First-principles data

glassy Si0.93Mg0.07O0.246N1.122
functional: r2SCAN+rVV10
remark: a learned potential made the glass; this method failed its lab check; its conductivities tend to be low
harmonic Allen-Feldman heat conductivity at room temperature: 1.31 W/m·K
thermal diffusivity at room temperature: 0.635 mm²/s

monoclinic Bi2In8Sn3 (C2/m)
functional: r2SCAN meta-GGA
computed fundamental gap including spin–orbit effects: 0.00 eV

monoclinic Ag4Pt3 (C2/m)
functional: r2SCAN meta-GGA
ρ × λ (worst axis): 20.1 ×10⁻¹⁶ Ω m²

Co(O2)F2 (P2/c)
functional: HSE06 hybrid DFT
computed direct band gap: 4.48 eV

trigonal AlSiTe3 (P-31m), 600 K
functional: r2SCAN+rVV10
50% thermal conductivity accumulation frequency at 100 nm grain size: 52 1/cm
90% thermal conductivity accumulation frequency at 100 nm grain size: 86 1/cm

cubic Cu3Er3Sb4 (I-43d)
functional: r2SCAN shifted to the HSE06 gap
α at 589 nm (direct transitions only): 56 per μm
ideal PCE at 0.5 μm absorber thickness (direct transitions only): 18.6 %

orthorhombic CaCdRb2Sb2 (Ibam)
functional: r2SCAN+rVV10
Ca quadrupolar coupling constant C_Q (absolute value): 1.73 MHz
highest zero-field quadrupole resonance frequency of the Ca nuclei: 0.360 MHz
main component V_zz of the EFG tensor at Cd: -2.77 ×10²¹ V/m²
EFG asymmetry (Cd): 0.20
main component V_zz of the EFG tensor at Sb: -18.2 ×10²¹ V/m²
EFG asymmetry (Sb): 0.57

monoclinic Cs2GeSnSrTe4 (Cm), at the lattice parameters of Cs2SrSnGeSe4
functional: AM05
electron effective mass m*: 0.28 m_0

orthorhombic Al6Pd5 (Immm)
functional: r2SCAN meta-GGA
11 component of the elastic stiffness tensor in Voigt notation: 245 GPa
12 component of the elastic stiffness tensor in Voigt notation: 131 GPa
13 component of the elastic stiffness tensor in Voigt notation: 79.6 GPa
22 component of the elastic stiffness tensor in Voigt notation: 201 GPa
23 component of the elastic stiffness tensor in Voigt notation: 130 GPa
33 component of the elastic stiffness tensor in Voigt notation: 238 GPa

triclinic C13H9NO4 (P-1)
functional: r2SCAN+rVV10
electron effective mass m*: 27.00 m_0

cubic MnRh2Sc (110) (Fm-3m), 8.7 Å thick film
functional: HSE06 hybrid DFT
magnetic moment per atom: 1.24 μB per atom

IrSe2F (P3m1)
functional: r2SCAN+rVV10
main component V_zz of the EFG tensor at F: 23.0 ×10²¹ V/m²
EFG asymmetry (F): 0.00

orthorhombic ClErS (Pmmn), 600 K
functional: r2SCAN+rVV10
lattice heat conductivity: 2.4 W/m·K
κ_L (isotopically pure): 2.4 W/m·K
lattice thermal conductivity of a polycrystal with 100 nm grains: 1.9 W/m·K
lattice contribution to the thermal diffusivity: 1.5 mm²/s
heat capacity at constant volume (C_v): 1.58 MJ/(m³ K)
heat-capacity-weighted phonon–phonon linewidth in per cent of frequency: 4.0

orthorhombic PSeTi (Immm)
functional: HSE06 hybrid DFT
lowest zone-centre optic mode frequency (negative when imaginary): 133.2 1/cm

monoclinic Bi3Sr (C2/m)
functional: r2SCAN+rVV10
Sr-4d N(E_F) per eV per Sr atom: 0.13
Bi-6s N(E_F) per eV per Bi atom: 0.020
Bi-6p N(E_F) per eV per Bi atom: 0.24

Ba3Lu4O9 (R32), electrons
functional: HSE06+SOC
Seebeck coefficient at 600 K and a carrier concentration of 1e+18 cm⁻³: -622 μV K⁻¹
Seebeck coefficient at 600 K and a carrier concentration of 1e+19 cm⁻³: -427 μV K⁻¹
Seebeck coefficient at 600 K and a carrier concentration of 1e+20 cm⁻³: -252 μV K⁻¹
Seebeck coefficient at 600 K and a carrier concentration of 1e+21 cm⁻³: -124 μV K⁻¹